DFT results

We ran HSE06 on a palladium interstitial in Li₂PdO₂ (#71) and found that its acceptor ionization energy (0/-) is 2.43 eV and its charge-state transition level (0/-) under the CBM is 0.77 eV.
We ran r2SCAN+U shifted to the HSE06 gap on Cr₂PaMoO₈ (#5) and found that its calculated onset energy in excess of the band gap E_g is 0.44 eV, its direct optical absorption onset E_onset at 10 μm⁻¹ is 3.16 eV, its direct absorption coefficient at 589 nm is 0.33 per μm and its theoretical maximum power conversion efficiency of a 0.5 μm thick solar cell from direct absorption is 15.4 %.
When 1T''-VTe₂ is calculated with r2SCAN+rVV10, the volume magnetization μ_0M is 0.22 T and the DOS spin polarization at E_F is 50 %.
When a (103̄) slab of YTa₃N₆ (#11) is calculated with r2SCAN, the E_vac − E_VBM is 5.27 eV.
We ran r2SCAN+rVV10 on a (110) slab of K₃BAs₂ (#15) (terminated by KAs over K, from the bulk band edges) and found that its CBM depth below vacuum is 1.36 eV.
When TaAs (#187) is calculated with r2SCAN, the ratio of the second-largest to the largest principal plasma energy is 0.72, the flat-surface solar absorptance is 51 %, the visible light transmittance of a film 10 nm thick is 21 %, the LSPR quality factor −ε′/ε″ (λ = 633 nm) is 0.00, the reflectance at 633 nm is 51 % and the difference in %R between polarizations (λ = 633 nm) is 5 points.
We ran r2SCAN+rVV10 shifted to the HSE06 gap on CsCdRuCl6 (C2) and found that its refractive index at 589 nm normal to the bc plane is 1.82, its n (E ∥ c, λ = 589 nm) is 2.04 and its index of refraction for b-polarized light (589 nm) is 2.16.
When YbRu₂P₂ (#139) is calculated with r2SCAN, the root-mean-square displacement of Yb along one axis at 0 K is 0.034 Å, the root-mean-square displacement of Ru along one axis at 0 K is 0.032 Å and the root-mean-square displacement of P along one axis at 0 K is 0.044 Å.
We ran r2SCAN on ordered V₃Sn₀.₅Ge₀.₅ (#200) and found that its E_f is -0.23 eV atom⁻¹.
When Te-I is calculated with HSE06, the calculated smallest direct gap is 0.63 eV. In the lab, it shows a band gap of 0.33 eV (298 K).
We ran LDA on InScO₂ (#166) and found that its θ_D^el is 399.7 K.
We ran r2SCAN+rVV10 on YbCd₂Sb₂ (#164) and found that its interband contribution to ε_2 at 0.5 eV is 7.7, its interband contribution to ε_2 at 0.75 eV is 6.5, its interband contribution to ε_2 at 1 eV is 8.4, its interband contribution to ε_2 at 1.25 eV is 8.4, its interband contribution to ε_2 at 1.5 eV is 6.5 and its interband contribution to ε_2 at 2 eV is 6.1.